| crystal | space group | method | ħω_p (minimum over directions) [eV] | ω_p (maximum over directions) [eV] | plasma frequency along the a axis [eV] | plasma frequency for light polarized along b [eV] | plasma energy along the c direction [eV] | RMS Fermi velocity v_F,rms [10⁵ m/s] |
|---|---|---|---|---|---|---|---|---|
| tetragonal Mn2PrSi2 | I4/mmm | DFT-r2SCAN | 2.24 | 2.87 | 2.24 | 2.24 | 2.87 | 2.65 |